DFT results

According to PBEsol, ZnPtSr2 (R3m) has a C13 of 11.62 GPa, a C33 of 27.40 GPa, a C44 of 6.05 GPa, a Drude plasma energy ħω_p averaged over directions of 3.607 eV, an intraband plasma frequency ω_p (E ∥ ab) of 3.608 eV and a c-axis Drude plasma frequency of 3.607 eV.
According to PBEsol, MoPbO4 (I41/amd) has a C13 of 49.96 GPa, a C33 of 148.7 GPa, a C44 of 15.70 GPa, a Poisson's ratio (Voigt–Reuss–Hill average) of 0.381, a polycrystalline P-wave velocity of 3.931 km s⁻¹ and a polycrystalline shear wave velocity of 1.726 km s⁻¹. Experimentally, MoPbO4 (I41/a) has a Poisson's ratio of 0.35, a longitudinal speed of sound of 3630 m/s and a transverse speed of sound of 1.876 km/s (298 K, Hill average from single-crystal elastic constants, ultrasonic pulse).
According to PBEsol, RbPbSbCl6 (P312) has a C13 of 8.73 GPa, a C33 of 9.80 GPa, a C44 of 5.38 GPa, a Poisson's ratio (Voigt–Reuss–Hill average) of 0.351, a polycrystalline P-wave velocity of 2.264 km s⁻¹ and a polycrystalline shear wave velocity of 1.086 km s⁻¹.
At the rVV10 level, Na2TeI6 (P-31m) shows a C13 of 6.69 GPa, a C33 of 20.89 GPa, a C44 of 2.66 GPa and a Poisson's ratio (Voigt–Reuss–Hill average) of 0.329.
According to PBEsol, CsLuTe2 (R-3m) has a C13 of 19.76 GPa, a C33 of 60.29 GPa, a C44 of 21.25 GPa, a Poisson's ratio (Voigt–Reuss–Hill average) of 0.250, a polycrystalline P-wave velocity of 2.933 km s⁻¹ and a polycrystalline shear wave velocity of 1.693 km s⁻¹.
According to PBEsol, ZnPtIrZr (I-4m2) has a C13 of 182.0 GPa, a C33 of 305.2 GPa, a C44 of 94.39 GPa, a Drude plasma energy ħω_p averaged over directions of 5.459 eV, an intraband plasma frequency ω_p (E ∥ ab) of 3.570 eV and a c-axis Drude plasma frequency of 7.994 eV.
At the PBEsol level, IrMnP (P-62m) shows a C13 of 157.3 GPa, a C33 of 296.3 GPa, a C44 of 83.32 GPa, a largest local magnetic moment (spin contribution) of 3.039 μ_B, a Poisson's ratio (Voigt–Reuss–Hill average) of 0.348 and a polycrystalline P-wave velocity of 5.322 km s⁻¹.
According to PBEsol, WTiCdO6 (P312) has a C13 of 76.28 GPa, a C33 of 135.0 GPa, a C44 of 38.28 GPa, a Poisson's ratio (Voigt–Reuss–Hill average) of 0.323, a polycrystalline P-wave velocity of 5.437 km s⁻¹ and a polycrystalline shear wave velocity of 2.778 km s⁻¹.
At the PBEsol level, Na2RbTeH (P4/mmm) shows a C13 of 4.40 GPa, a C33 of 46.69 GPa, a C44 of 7.60 GPa, a Poisson's ratio (Voigt–Reuss–Hill average) of 0.246, a polycrystalline P-wave velocity of 3.348 km s⁻¹ and a polycrystalline shear wave velocity of 1.942 km s⁻¹.